Computed values

Formula; Symmetry; Functional; Remark; Result
rhombohedral InSbTe₂; R3m; r2SCAN + SOC; The undoped crystal's own electrons and holes change the coefficient by 10 μV/K or more up to 10²⁰ per cm³ at 300 K, up to 10²⁰ at 600 K and up to 10²⁰ at 900 K, and the second set's often at heavier doping and lower temperature too. Those values hang on the overlap, and on giving electrons and holes the same relaxation time. r2SCAN can close a real gap. HSE06 gives these bands no gap; "intrinsic σ/τ along the a axis at room temperature 13 ×10¹⁸ per Ω m s; intrinsic σ/τ along the a axis at 600 K 19 ×10¹⁸ per Ω m s; intrinsic σ/τ along the a axis at 900 K 27 ×10¹⁸ per Ω m s; σc/τ (undoped, 300 K) 17 ×10¹⁸ per Ω m s; σc/τ (undoped, 600 K) 24 ×10¹⁸ per Ω m s; σc/τ (undoped, 900 K) 36 ×10¹⁸ per Ω m s"
tetragonal BeCdGe₂P₄; I4̄; r2SCAN + SOC; -; "intrinsic σ/τ along the a axis at 600 K 4e-05 ×10¹⁸ per Ω m s; intrinsic σ/τ along the a axis at 900 K 0.0048 ×10¹⁸ per Ω m s; σc/τ (undoped, 600 K) 3.3e-05 ×10¹⁸ per Ω m s; σc/τ (undoped, 900 K) 0.0039 ×10¹⁸ per Ω m s"
rhombohedral zirconium(I) chloride; R3̄m; r2SCAN + SOC; The undoped crystal's own electrons and holes change the coefficient by 10 μV/K or more up to 10²⁰ per cm³ at 300 K, up to 10²⁰ at 600 K and up to 10²¹ at 900 K, and the second set's often at heavier doping and lower temperature too. Those values, of which some even have their sign reversed, hang on the overlap, and on giving electrons and holes the same relaxation time. r2SCAN can close a real gap. HSE06 gives these bands no gap; "intrinsic σ/τ at room temperature 23 ×10¹⁸ per Ω m s; intrinsic σ/τ at 600 K 26 ×10¹⁸ per Ω m s; intrinsic σ/τ at 900 K 30 ×10¹⁸ per Ω m s"
tetragonal KAg₂SbS₄; I4̄2m; r2SCAN + SOC; The undoped crystal's own electrons and holes change the coefficient by 10 μV/K or more up to 10¹⁹ per cm³ at 900 K, and the second set's often at heavier doping and lower temperature too. Those values hang on the gap, and on giving electrons and holes the same relaxation time. r2SCAN usually makes a gap too narrow. HSE06 gives these bands a gap of 1.28 eV; "intrinsic σ/τ along the a axis at room temperature 7.1e-06 ×10¹⁸ per Ω m s; intrinsic σ/τ along the a axis at 600 K 0.0076 ×10¹⁸ per Ω m s; intrinsic σ/τ along the a axis at 900 K 0.10 ×10¹⁸ per Ω m s; σc/τ (undoped, 300 K) 4.9e-06 ×10¹⁸ per Ω m s; σc/τ (undoped, 600 K) 0.0053 ×10¹⁸ per Ω m s; σc/τ (undoped, 900 K) 0.072 ×10¹⁸ per Ω m s"
cubic La₃Au₃Sb₄; I4̄3d; r2SCAN + SOC; The undoped crystal's own electrons and holes change the coefficient by 10 μV/K or more up to 10¹⁸ per cm³ at 600 K and up to 10¹⁹ at 900 K, and the second set's often at heavier doping and lower temperature too. Those values, of which some even have their sign reversed, hang on the gap, and on giving electrons and holes the same relaxation time. r2SCAN usually makes a gap too narrow. HSE06 gives these bands a gap of 0.77 eV; "intrinsic σ/τ at 600 K 0.021 ×10¹⁸ per Ω m s; intrinsic σ/τ at 900 K 0.30 ×10¹⁸ per Ω m s"
trigonal CaAg₂S₂; P3̄m1; r2SCAN + SOC; -; intrinsic σ/τ at 900 K 0.0042 ×10¹⁸ per Ω m s
trigonal SnAs₄Se₇; P3̄m1; r2SCAN + SOC; The undoped crystal's own electrons and holes change the coefficient by 10 μV/K or more up to 10¹⁸ per cm³ at 300 K, up to 10¹⁹ at 600 K and up to 10²⁰ at 900 K, and the second set's often at heavier doping and lower temperature too. Those values, of which some even have their sign reversed, hang on the gap, and on giving electrons and holes the same relaxation time. r2SCAN usually makes a gap too narrow. HSE06 gives these bands a gap of 0.42 eV; "intrinsic σ/τ along the a axis at room temperature 0.013 ×10¹⁸ per Ω m s; intrinsic σ/τ along the a axis at 600 K 0.48 ×10¹⁸ per Ω m s; intrinsic σ/τ along the a axis at 900 K 1.8 ×10¹⁸ per Ω m s"
AgInSeS; I212121; HSE06 + SOC; -; "intrinsic σ/τ along the a axis at 900 K 0.0027 ×10¹⁸ per Ω m s; intrinsic b-axis conductivity per unit relaxation time (σb/τ) at T = 900 K 0.0024 ×10¹⁸ per Ω m s; σc/τ (undoped, 900 K) 0.0027 ×10¹⁸ per Ω m s"
beta-stannous sulfide; -; r2SCAN + SOC; The undoped crystal's own electrons and holes change the coefficient by 10 μV/K or more up to 10¹⁸ per cm³ at 600 K and up to 10¹⁹ at 900 K, and the second set's often at heavier doping and lower temperature too. Those values hang on the gap, and on giving electrons and holes the same relaxation time. r2SCAN usually makes a gap too narrow. HSE06 gives these bands a gap of 0.55 eV; "σc/τ (undoped, 300 K) 0.0059 ×10¹⁸ per Ω m s; σc/τ (undoped, 600 K) 0.31 ×10¹⁸ per Ω m s; σc/τ (undoped, 900 K) 1.5 ×10¹⁸ per Ω m s"
B31 rhodium monosilicide; -; r2SCAN + SOC; The undoped crystal's own electrons and holes change the coefficient by 10 μV/K or more up to 10²¹ per cm³ at 300 K, up to 10²¹ at 600 K and up to 10²¹ at 900 K, and the second set's often at heavier doping and lower temperature too. Those values, of which some even have their sign reversed, hang on the overlap, and on giving electrons and holes the same relaxation time. HSE06 gives these bands no gap; "intrinsic σ/τ along the a axis at room temperature 31 ×10¹⁸ per Ω m s; intrinsic σ/τ along the a axis at 600 K 32 ×10¹⁸ per Ω m s; intrinsic σ/τ along the a axis at 900 K 35 ×10¹⁸ per Ω m s; intrinsic b-axis conductivity per unit relaxation time (σb/τ) at room temperature 230 ×10¹⁸ per Ω m s; intrinsic b-axis conductivity per unit relaxation time (σb/τ) at T = 600 K 230 ×10¹⁸ per Ω m s; intrinsic b-axis conductivity per unit relaxation time (σb/τ) at T = 900 K 240 ×10¹⁸ per Ω m s"
monoclinic HfZrTiNi₃PdAs₄; Pm; HSE06 + SOC; -; "electrical conductivity divided by relaxation time (undoped, third-best conducting axis, 300 K) 8.7 ×10¹⁸ per Ω m s; electrical conductivity divided by relaxation time (undoped, third-best conducting axis, 600 K) 11 ×10¹⁸ per Ω m s; electrical conductivity divided by relaxation time (undoped, third-best conducting axis, 900 K) 13 ×10¹⁸ per Ω m s"
hexagonal NdAgPb; P6₃mc; r2SCAN + SOC; The undoped crystal's own electrons and holes change the coefficient by 10 μV/K or more up to 10²⁰ per cm³ at 300 K, up to 10²⁰ at 600 K and up to 10²⁰ at 900 K, and the second set's often at heavier doping and lower temperature too. Those values, of which some even have their sign reversed, hang on the overlap, and on giving electrons and holes the same relaxation time. r2SCAN can close a real gap. In the DFT code and without spin-orbit coupling, HSE06 gives these bands no gap; "intrinsic σ/τ along the a axis at room temperature 55 ×10¹⁸ per Ω m s; intrinsic σ/τ along the a axis at 600 K 55 ×10¹⁸ per Ω m s; intrinsic σ/τ along the a axis at 900 K 56 ×10¹⁸ per Ω m s; σc/τ (undoped, 300 K) 21 ×10¹⁸ per Ω m s; σc/τ (undoped, 600 K) 23 ×10¹⁸ per Ω m s; σc/τ (undoped, 900 K) 27 ×10¹⁸ per Ω m s"
rhombohedral SrGa₂P₂; R3̄m; HSE06 + SOC; -; "intrinsic σ/τ along the a axis at room temperature 3.4e-05 ×10¹⁸ per Ω m s; intrinsic σ/τ along the a axis at 600 K 0.022 ×10¹⁸ per Ω m s; intrinsic σ/τ along the a axis at 900 K 0.24 ×10¹⁸ per Ω m s; σc/τ (undoped, 300 K) 6.6e-05 ×10¹⁸ per Ω m s; σc/τ (undoped, 600 K) 0.039 ×10¹⁸ per Ω m s; σc/τ (undoped, 900 K) 0.41 ×10¹⁸ per Ω m s"
KSnSb; P63mc; r2SCAN + SOC; The undoped crystal's own electrons and holes change the coefficient by 10 μV/K or more up to 10¹⁸ per cm³ at 600 K and up to 10¹⁹ at 900 K, and the second set's often at heavier doping and lower temperature too. Those values, of which some even have their sign reversed, hang on the gap, and on giving electrons and holes the same relaxation time. r2SCAN usually makes a gap too narrow. HSE06 gives these bands a gap of 0.64 eV; "intrinsic σ/τ along the a axis at room temperature 0.00013 ×10¹⁸ per Ω m s; intrinsic σ/τ along the a axis at 600 K 0.047 ×10¹⁸ per Ω m s; intrinsic σ/τ along the a axis at 900 K 0.44 ×10¹⁸ per Ω m s; σc/τ (undoped, 300 K) 0.00022 ×10¹⁸ per Ω m s; σc/τ (undoped, 600 K) 0.070 ×10¹⁸ per Ω m s; σc/τ (undoped, 900 K) 0.60 ×10¹⁸ per Ω m s"
orthorhombic zirconium trisulphide; Cmcm; HSE06 + SOC; -; "intrinsic σ/τ along the a axis at 900 K 5.9e-05 ×10¹⁸ per Ω m s; intrinsic b-axis conductivity per unit relaxation time (σb/τ) at T = 900 K 9.8e-06 ×10¹⁸ per Ω m s; σc/τ (undoped, 900 K) 0.00023 ×10¹⁸ per Ω m s"
tetragonal Mg₂Rh₅BeB₂; P4/mbm; r2SCAN + SOC; The undoped crystal's own electrons and holes change the coefficient by 10 μV/K or more up to 10²¹ per cm³ at 300 K, up to 10²¹ at 600 K and up to 10²¹ at 900 K, and the second set's often at heavier doping and lower temperature too. Those values hang on the overlap, and on giving electrons and holes the same relaxation time. r2SCAN can close a real gap; "intrinsic σ/τ along the a axis at room temperature 210 ×10¹⁸ per Ω m s; intrinsic σ/τ along the a axis at 600 K 210 ×10¹⁸ per Ω m s; intrinsic σ/τ along the a axis at 900 K 210 ×10¹⁸ per Ω m s; σc/τ (undoped, 300 K) 940 ×10¹⁸ per Ω m s; σc/τ (undoped, 600 K) 940 ×10¹⁸ per Ω m s; σc/τ (undoped, 900 K) 920 ×10¹⁸ per Ω m s"
tetragonal Hf₂ZrNi₄Sb₄; I4̄2m; r2SCAN + SOC; The undoped crystal's own electrons and holes change the coefficient by 10 μV/K or more up to 10¹⁸ per cm³ at 600 K and up to 10¹⁹ at 900 K, and the second set's often at heavier doping and lower temperature too. Those values, of which some even have their sign reversed, hang on the gap, and on giving electrons and holes the same relaxation time. HSE06 gives these bands a gap of 0.87 eV; "intrinsic σ/τ along the a axis at 600 K 0.0072 ×10¹⁸ per Ω m s; intrinsic σ/τ along the a axis at 900 K 0.17 ×10¹⁸ per Ω m s; σc/τ (undoped, 600 K) 0.0085 ×10¹⁸ per Ω m s; σc/τ (undoped, 900 K) 0.20 ×10¹⁸ per Ω m s"
orthorhombic Sr₃Al₂Ge₂; Immm; r2SCAN + SOC; The undoped crystal's own electrons and holes change the coefficient by 10 μV/K or more up to 10²¹ per cm³ at 300 K, up to 10²¹ at 600 K and up to 10²¹ at 900 K, and the second set's often at heavier doping and lower temperature too. Those values, of which some even have their sign reversed, hang on the overlap, and on giving electrons and holes the same relaxation time. r2SCAN can close a real gap. HSE06 gives these bands no gap; "σc/τ (undoped, 300 K) 11 ×10¹⁸ per Ω m s; σc/τ (undoped, 600 K) 10 ×10¹⁸ per Ω m s; σc/τ (undoped, 900 K) 10 ×10¹⁸ per Ω m s"
orthorhombic Ag₂HgGeTe₂Se₂; Fmm2; r2SCAN + SOC; The undoped crystal's own electrons and holes change the coefficient by 10 μV/K or more up to 10¹⁹ per cm³ at 300 K, up to 10²⁰ at 600 K and up to 10²⁰ at 900 K, and the second set's often at heavier doping and lower temperature too. Those values, of which some even have their sign reversed, hang on the overlap, and on giving electrons and holes the same relaxation time. r2SCAN can close a real gap. HSE06 gives these bands a gap of 0.20 eV; "σc/τ (undoped, 300 K) 0.52 ×10¹⁸ per Ω m s; σc/τ (undoped, 600 K) 2.0 ×10¹⁸ per Ω m s; σc/τ (undoped, 900 K) 4.1 ×10¹⁸ per Ω m s"
tetragonal lanthanum silver oxysulfide; P4/nmm; r2SCAN + SOC; -; "intrinsic σ/τ along the a axis at 900 K 0.00012 ×10¹⁸ per Ω m s; σc/τ (undoped, 900 K) 6.7e-05 ×10¹⁸ per Ω m s"
rhombohedral Sb₄Se₃; R3̄m; r2SCAN + SOC; The undoped crystal's own electrons and holes change the coefficient by 10 μV/K or more up to 10¹⁹ per cm³ at 300 K, up to 10²⁰ at 600 K and up to 10²⁰ at 900 K, and the second set's often at heavier doping and lower temperature too. Those values, of which some even have their sign reversed, hang on the gap, and on giving electrons and holes the same relaxation time. r2SCAN usually makes a gap too narrow. HSE06 gives these bands a gap of 0.04 eV; "intrinsic σ/τ along the a axis at room temperature 1.9 ×10¹⁸ per Ω m s; intrinsic σ/τ along the a axis at 600 K 7.8 ×10¹⁸ per Ω m s; intrinsic σ/τ along the a axis at 900 K 16 ×10¹⁸ per Ω m s; σc/τ (undoped, 300 K) 1.1 ×10¹⁸ per Ω m s; σc/τ (undoped, 600 K) 4.7 ×10¹⁸ per Ω m s; σc/τ (undoped, 900 K) 10 ×10¹⁸ per Ω m s"
hexagonal MgNi₃B₂; P6₄22; r2SCAN + SOC; The undoped crystal's own electrons and holes change the coefficient by 10 μV/K or more up to 10²¹ per cm³ at 300 K, up to 10²¹ at 600 K and up to 10²¹ at 900 K, and the second set's often at heavier doping and lower temperature too. Those values hang on the overlap, and on giving electrons and holes the same relaxation time. r2SCAN can close a real gap; "intrinsic σ/τ along the a axis at room temperature 48 ×10¹⁸ per Ω m s; intrinsic σ/τ along the a axis at 600 K 62 ×10¹⁸ per Ω m s; intrinsic σ/τ along the a axis at 900 K 77 ×10¹⁸ per Ω m s; σc/τ (undoped, 300 K) 100 ×10¹⁸ per Ω m s; σc/τ (undoped, 600 K) 110 ×10¹⁸ per Ω m s; σc/τ (undoped, 900 K) 110 ×10¹⁸ per Ω m s"
trigonal Rb₃Sb₂Br₉; P3̄m1; r2SCAN + SOC; -; "intrinsic σ/τ along the a axis at 900 K 6.9e-05 ×10¹⁸ per Ω m s; σc/τ (undoped, 900 K) 0.00011 ×10¹⁸ per Ω m s"
trigonal BaMg₂Sb₂; P3̄m1; HSE06 + SOC; -; "intrinsic σ/τ along the a axis at 600 K 0.00014 ×10¹⁸ per Ω m s; intrinsic σ/τ along the a axis at 900 K 0.011 ×10¹⁸ per Ω m s; σc/τ (undoped, 600 K) 5.9e-05 ×10¹⁸ per Ω m s; σc/τ (undoped, 900 K) 0.0045 ×10¹⁸ per Ω m s"